Simulation summary

L12 USn₃ | DFT (PBEsol) (remark: not the ground state; doubtful) | spin polarization around the Fermi energy 47.99 % | maximum local spin moment 1.240 μ_B
NbP (space group I41md) | r2SCAN + spin-orbit coupling (remark: The undoped crystal's own electrons and holes change the coefficient by 10 μV/K or more up to 10²⁰ per cm³ at 300 K, up to 10²⁰ at 600 K and up to 10²¹ at 900 K, and the second set's often at heavier doping and lower temperature too. Those values, of which some even have their sign reversed, hang on the overlap, and on giving electrons and holes the same relaxation time. r2SCAN can close a real gap. HSE06 gives these bands no gap) | σaa/τ at zero doping and T = 300 K 37 ×10¹⁸ per Ω m s | σaa/τ at zero doping and T = 600 K 55 ×10¹⁸ per Ω m s | σaa/τ at zero doping and T = 900 K 75 ×10¹⁸ per Ω m s | undoped conductivity σ along lattice vector c divided by scattering time τ at 300 K 8.9 ×10¹⁸ per Ω m s | undoped conductivity σ along lattice vector c divided by scattering time τ at 600 K 16 ×10¹⁸ per Ω m s | undoped conductivity σ along lattice vector c divided by scattering time τ at 900 K 24 ×10¹⁸ per Ω m s
Hf₆P₂N (space group C2/m) | r2SCAN meta-GGA | PDOS(EF) of hafnium 5d orbitals per eV per atom of Hf 0.56 | PDOS(EF) of phosphorus 3p orbitals per eV per atom of P 0.056 | PDOS(EF) of nitrogen 2p orbitals per eV per atom of N 0.063
LiTi₃Nb(PO₄)₆ (space group R3) | r2SCAN meta-GGA | modulus of the niobium nuclear quadrupole coupling e²Qq/h 4.42 MHz | Nb NQR frequency ν_NQR (highest line) 0.737 MHz
YScH₂Cl₄ (space group P-6m2) | r2SCAN+rVV10 | average Bader charge of Y 2.03 e | average Bader charge of Sc 1.93 e | average Bader charge of H -0.59 e | average Bader charge of Cl -0.70 e
Nb₂Se₃ (space group P2₁/m) | r2SCAN+rVV10 | ωp 1.56 eV | RMS Fermi velocity 2.50 ×10⁵ m/s | interconnect figure of merit ρλ 53.7 ×10⁻¹⁶ Ω m² | plasma frequency along the direction where it is lowest 0.96 eV | plasma frequency along the direction where it is highest 1.93 eV | best-axis ρλ 37.2 ×10⁻¹⁶ Ω m²
Zr₃Co₈In (space group P3m1) | r2SCAN meta-GGA | calculated electronic band gap 0.00 eV
PaFe₄P₁₂ (space group Im-3) | r2SCAN meta-GGA | volume per atom 13.7 A^3/atom
La₂Pd₃Ga₅ (space group Ibam) | r2SCAN meta-GGA | average QTAIM atomic volume of La 22.1 Å³ | average QTAIM atomic volume of Pd 21.5 Å³ | average QTAIM atomic volume of Ga 17.4 Å³
LiV₄TlC₄₂S₈ (space group P3) | r2SCAN meta-GGA | magnetic moment per atom 0.00 Bohr magnetons per atom
MgGeN₂ (space group I-42d), Li incorporated on the Mg sublattice (LiMg), μi fixed by the host's decomposition phases | r2SCAN with HSE06 band edges (remark: further charges may be stable) | E_f(q = 0, EF = E_VBM) 2.46 eV | E_f(q = -1, EF = E_VBM) 3.49 eV
La₂Ir₅B₂ (space group R-3m) | r2SCAN meta-GGA | reflectance at a wavelength of 450 nm 51 % | reflectance at a wavelength of 550 nm 53 % | reflectance at a wavelength of 633 nm 53 % | reflectance at a wavelength of 650 nm 52 %